Calculated properties

Co3Mn2NiRu2 (P-4m2) was studied in PBEsol+DMFT, where its calculated band gap equals 0.00 eV.